compound  space group  functional  result
FeNb₅  P4/mmm, no. 123  r²SCAN+rVV10  conventional cell volume 100.8 Å³; number of atoms in the cell 6
Pt₂Ta₅Ti  P4̄m2, no. 115  r2SCAN meta-GGA  volume of the conventional unit cell (Z = 1) 135.7 Å³